Simulation summary

According to r²SCAN, HfSn on a Ga2AsP (001) substrate has a specific interfacial energy of 0.41 J m-2. At the r²SCAN level, NiSi on a Si (111) substrate, with N segregated at the interface shows a specific interfacial energy of 0.88 J m-2. At the r²SCAN level, ZrSi on a ZnS (110) substrate shows a specific interfacial energy of -0.54 J m-2. According to r²SCAN, TiRe on a Si (100) substrate has a specific interfacial energy of 0.38 J m-2. At the r²SCAN level, TaB2 on an InAs (100) substrate shows a specific interfacial energy of 1.33 J m-2. According to r²SCAN, RhGe on an O-terminated diamond (111) substrate has a specific interfacial energy of -2.15 J m-2. At the r²SCAN level, PtAl2 on AlAs(001) shows a specific interfacial energy of 1.12 J m-2. At the r²SCAN level, Ta5Sb4 on a Ge (111) substrate shows a specific interfacial energy of 1.03 J m-2. At the r²SCAN level, Pd2Si on an InGaAs2 (001) substrate shows a specific interfacial energy of 0.97 J m-2. According to r²SCAN, Bi on Si(001) has a specific interfacial energy of 0.65 J m-2. According to r²SCAN, Eu on AlGaSb2(001) has a specific interfacial energy of -2.82 J m-2. According to r²SCAN, Zr3In on a GaN (0001) substrate has a specific interfacial energy of -1.33 J m-2. According to r²SCAN, BaSi on GaN(10-10) has a specific interfacial energy of 1.06 J m-2. At the r²SCAN level, Ti3AlC2 on an AlGaN2 (0001) substrate shows a specific interfacial energy of -2.27 J m-2. At the r²SCAN level, Al on a CdZnTe2 (110) substrate shows a specific interfacial energy of 0.81 J m-2. At the r²SCAN level, Zr2Ni on a CdTe (001) substrate shows a specific interfacial energy of 0.01 J m-2. According to r²SCAN, Sc3Si5 on a Si (100) substrate, with W segregated at the interface has a specific interfacial energy of 1.05 J m-2. According to r²SCAN, ZrN on a Si (100) substrate has a specific interfacial energy of 1.99 J m-2. At the r²SCAN level, Sc2Sb on a ZnO (0001) substrate shows a specific interfacial energy of -5.26 J m-2. According to r²SCAN, TiCu on GaP(110) has a specific interfacial energy of -0.38 J m-2. At the r²SCAN level, Hf3Si2 on a Si (100) substrate, with Ir segregated at the interface shows a specific interfacial energy of 0.60 J m-2. According to r²SCAN, YS on a 6H-SiC (0001) substrate has a specific interfacial energy of 1.59 J m-2. At the r²SCAN level, LaGa2 on GaN(000-1) shows a specific interfacial energy of 0.74 J m-2. At the r²SCAN level, Zr2Ni on a Ge (111) substrate shows a specific interfacial energy of -0.85 J m-2. At the r²SCAN level, Al on AlAs(110) shows a specific interfacial energy of 1.11 J m-2. According to r²SCAN, YNi5 on a GaN (000-1) substrate has a specific interfacial energy of 1.23 J m-2. According to r²SCAN, Cr3Si on Si(111), with segregated Zn has a specific interfacial energy of 1.48 J m-2. According to r²SCAN, ScGa on GaSb(110) has a specific interfacial energy of 0.59 J m-2. According to r²SCAN, V3Si on an InGaP2 (110) substrate has a specific interfacial energy of 0.44 J m-2. According to r²SCAN, Ta2Si on a Si (111) substrate, with Te segregated at the interface has a specific interfacial energy of 1.51 J m-2. At the r²SCAN level, YSb on a SiGe (110) substrate shows a specific interfacial energy of 0.83 J m-2. According to r²SCAN, Ga on InGaP2(110) has a specific interfacial energy of 0.611 J m-2.